Calculated properties

Compound & Symmetry & System & Functional & Computed VBM–CBM gap [eV] \\
\hline
gallium orthoarsenate (GaAsO$_4$) & I$\bar{4}$ & at the lattice parameters of AlAsO$_4$ & DD-r2SCANH & 8.03 \\
Ta$_2$S & Pbcm & - & HSE06 hybrid DFT & 0.00 \\